Simulation summary

Task: estimate the r2SCAN+rVV10 and r2SCAN result for CuGa4AlTe8 (P-42m) (remark: signs depend on the cell's orientation).
Answer: piezoelectric strain coefficient d14 -1.1 pC/N and piezoelectric strain coefficient d36 -1.7 pC/N